DFT (r2SCAN) predicts that Cs2Cd3As3 [P4/nmm] has a volume of the conventional unit cell (16 atoms) of 490.2 Å³.

DFT (r2SCAN) gives Pd$_5$AgAu$_2$ [Pbam, No. 55] a volume of the conventional unit cell (Z = 2) of 253.0 Å³.

DFT (r2SCAN) gives Cs2H2Te [C2/c] a volume of the conventional unit cell of 714.0 Å³, a number of atoms in the cell of 20 and a volume per atom of 35.70 Å³.

PET-OMAD-S (machine-learned potential) gives Cu$_3$P [P6$_3$/mmc, No. 194] a unit cell volume of 97.96 Å³ and a number of atoms in the cell of 8.

DFT (r2SCAN) predicts that MnNiRh$_2$ [P4/mmm, No. 123] has a volume of the unit cell of 51.60 Å³ and a number of formula units Z of 1.

DFT-PBEsol gives ScGaN$_2$O$_8$ [P-4, No. 81] a cell volume of 144.0 Å³ and a number of atoms in the cell of 12.

PET-OMAD-S (machine-learned potential) gives KCaBN$_2$ [I-4m2, No. 119] a volume of the conventional unit cell (10 atoms) of 201.8 Å³ and a volume per atom of 20.18 Å³.

EAM (force field) predicts that Co3AlCu2 [Amm2] has a conventional cell volume of 146.3 Å³, a number of formula units Z of 2 and a volume per atom of 12.20 Å³.

r²SCAN+U+rVV10 gives KCr$_2$Cl$_6$ [P-31m, No. 162] a unit cell volume (9 atoms) of 232.7 Å³.

r²SCAN+rVV10 gives C6H2CdN2O4 [P21/c] a cell volume (Z = 4) of 641.4 Å³.

PET-OMAD-S (machine-learned potential) predicts that wurtzite InAs [P63mc] has a volume of the conventional unit cell of 113.1 Å³ and a number of formula units Z of 2.

DFT-PBE gives TiNiGe [Pnma] a volume of the conventional unit cell of 169.7 Å³ and a number of atoms in the cell of 12.

DFT (r2SCAN) gives La$_8$PtSn$_2$ [C2/m, No. 12] a unit-cell volume (Z = 2) of 720.3 Å³.

r²SCAN+SOC predicts that Sc$_3$IrGa$_2$AlGe$_2$ [Amm2, No. 38] has a volume of the unit cell (Z = 2) of 312.3 Å³.

DFT-PBE gives InW [Pm-3m, No. 221] a unit cell volume (Z = 1) of 36.53 Å³.

DFT (r2SCAN) predicts that NaZnPO$_4$ [C2, No. 5] has a unit cell volume (Z = 4) of 345.8 Å³.

DFT (r2SCAN) gives PdNi$_3$GeSi$_3$ [Pm, No. 6] a conventional cell volume (8 atoms) of 104.0 Å³ and a volume per atom of 13.00 Å³.

SevenNet-l3i5 (machine-learned potential) predicts that InAlZnO$_4$ [R3m, No. 160] has a unit cell volume (hexagonal axes) of 244.3 Å³ and a number of formula units Z of 3.

MACE-MPA-0 (machine-learned potential) predicts that La3MnInS7 [P6_3, no. 173] (remark: not the ground state) has a cell volume of 580.4 Å³ and a number of atoms in the cell of 24.

hybrid DFT (HSE06) predicts that Ag$_3$F$_8$ [P-1, No. 2] has a cell volume (Z = 1) of 183.3 Å³ and a volume per atom of 16.66 Å³.

r²SCAN+U gives RbVWCl$_6$ [P3m1, No. 156] a volume of the conventional unit cell (9 atoms) of 269.8 Å³.

DFT (r2SCAN) predicts that KPN2 [I-42d, no. 122] has a volume of the unit cell of 197.9 Å³ and a number of formula units Z of 4.

AM05 predicts that Ir$_2$InPb [P4/mmm, No. 123] has a volume of the conventional unit cell of 70.29 Å³, a number of atoms in the cell of 4 and a volume per atom of 17.57 Å³.

DFT-PBE gives LiMn2Ge [Cmcm] a unit cell volume of 211.5 Å³ and a number of atoms in the cell of 16.

hybrid DFT (HSE06) predicts that BaSrCdSb$_2$ [Cmc2$_1$, No. 36] has a cell volume of 714.3 Å³ and a number of formula units Z of 4.

MACE-MPA-0 (machine-learned potential) predicts that Nb$_5$Cu$_4$Si$_4$ [I4/m, No. 87] has a cell volume of 375.6 Å³, a number of formula units Z of 2 and a volume per atom of 14.45 Å³.

DFT-PBEsol gives Sb$_3$AlPAs$_3$ [Pm, No. 6] a volume of the conventional unit cell of 184.0 Å³ and a number of formula units Z of 1.

PET-MAD-S 1.6 (machine-learned potential) predicts that Cd$_3$ZnS$_2$Te$_2$ [P3m1, No. 156] has a cell volume (8 atoms) of 227.4 Å³.

MACE-MPA-0 (machine-learned potential) gives ordered Cu$_2$Sb$_{0.25}$As$_{0.75}$ [Amm2, No. 38] a conventional cell volume of 359.2 Å³, a number of atoms in the cell of 24 and a volume per atom of 14.97 Å³.

DFT-PBEsol predicts that BeAg2SiSe4 [I-4, no. 82] has a volume of the conventional unit cell (Z = 2) of 348.4 Å³.

SevenNet-0 (machine-learned potential) gives Au$_4$BiPb [F-43m, No. 216] a cell volume V of 533.9 Å³ and a number of atoms in the cell of 24.

DFT (r2SCAN) predicts that NaTbS$_2$ [R-3m, No. 166] has a unit cell volume (hexagonal axes) of 274.1 Å³ and a number of formula units Z of 3.